Formula & Symmetry & Case & Theory & Electronic heat capacity coefficient γ [mJ/(mol K²)] \\
\hline
VAl & Cmmm & - & PBEsol+DMFT & 3.700 \\
vanadium digermanide (VGe2) & No. 70 & - & PBEsol+DMFT & 7.527 \\
NbS$_{8}$WZr$_{2}$ & No. 156 & under 1 GPa & PBEsol+DMFT & 7.91 \\
SiTiW (001) surface & No. 62 & 8.0 Å thin film & PBEsol+DMFT & 4.569 \\
Ni8Al & I4/mmm & - & PBEsol+DMFT & 81.432 \\
trigonal V2W2S7Te & P3m1 & - & PBEsol+DMFT & 36.77 \\
CuNiTe & No. 216 & under 10 GPa & PBEsol+DMFT & 3.693 \\
Co$_{4}$PtZn$_{4}$ & No. 8 & - & PBEsol+DMFT & 92.88 \\